Within PBEsol, GeSiO4 (C2) is found to have a cell volume of 378.2 Å³ and a number of formula units Z of 4.

La6CuSn2 (P-62m) was studied in r²SCAN, where its unit cell volume equals 285.4 Å³, its number of atoms in the cell equals 9 and its volume per atom equals 31.71 Å³.

Within MACE-MPA-0+D3(BJ) (machine-learned potential), SrPbSb2O4Cl2 (Amm2) is found to have a volume of the unit cell (Z = 2) of 377.6 Å³.

Cd14TiTe16 (P-42m) was studied in r2SCAN+rVV10, where its cell volume V equals 1073 Å³ and its number of atoms in the cell equals 31.

Mg4SnSe2Te3 (R3m) was studied in HISS, where its unit cell volume (hexagonal axes) equals 750.1 Å³ and its number of formula units Z equals 3.

Within PBE, rocksalt SrS (Fm-3m) is found to have a cell volume V of 222.7 Å³ and a number of formula units Z of 4.

Ba3InB9O18 (P63/m) was studied in r2SCAN+rVV10, where its cell volume V (Z = 2) equals 718.0 Å³.

YMn2Ga2C (P4/mmm) was studied in vdW-DF-cx, where its volume of the conventional unit cell equals 83.03 Å³, its number of formula units Z equals 1 and its volume per atom equals 13.84 Å³.

Within PBE, In2Te5 (I4/m) is found to have a conventional cell volume of 513.8 Å³ and a number of atoms in the cell of 14.

Within r²SCAN, BeB4ON4 (R3m) is found to have a unit cell volume (hexagonal axes) of 181.8 Å³ and a number of formula units Z of 3.

Within r²SCAN, NiAl2Se (R-3m) is found to have a cell volume (hexagonal axes) of 864.5 Å³, a number of atoms in the cell of 48 and a volume per atom of 18.01 Å³.

Within CHGNet 0.3.0 (machine-learned potential), FeSi-type RuSi is found to have a unit cell volume (Z = 4) of 105.1 Å³ and a volume per atom of 13.13 Å³.

Within r²SCAN, Sr3Ga2O6 (P-1) is found to have a unit cell volume of 352.2 Å³, a number of atoms in the cell of 22 and a volume per atom of 16.01 Å³.

Within r2SCAN+U, NaMnVF6 (P42nm) is found to have a conventional cell volume of 230.4 Å³ and a number of atoms in the cell of 18.

Within r2SCAN+rVV10, CdZn3Se4 (P-43m) is found to have a conventional cell volume (8 atoms) of 190.6 Å³.

Within revPBE+D3(BJ), thortveitite-type Cd2As2O7 (C2/m) is found to have a cell volume V of 312.1 Å³, a number of formula units Z of 2 and a volume per atom of 14.19 Å³.

LiMgN (Pnma) was studied in r²SCAN, where its unit-cell volume (12 atoms) equals 123.7 Å³.

Within r²SCAN, Gd2Pd2In (P4/mbm) is found to have a unit cell volume (10 atoms) of 224.5 Å³ and a volume per atom of 22.45 Å³.

Within MS-PBEl, Ca4BiSe2I (I4/mmm) is found to have a volume of the conventional unit cell of 502.5 Å³ and a number of atoms in the cell of 16.

Within r²SCAN, CsLu7S11 (Cmce) is found to have a cell volume V (152 atoms) of 3835 Å³.

Mg3AgZn2 (P4/mmm) was studied in r2SCAN+D3(BJ)+SOC, where its cell volume V (6 atoms) equals 102.4 Å³.

Within r2SCAN+rVV10, SrPd2As2 (I4/mmm) is found to have a conventional cell volume (10 atoms) of 196.0 Å³.

Al2Sc2Zr (I4/mmm) was studied in HSE06, where its volume of the conventional unit cell (10 atoms) equals 207.3 Å³.

Within PBE, Cs (Im-3m) is found to have a unit-cell volume of 234.1 Å³ and a number of atoms in the cell of 2.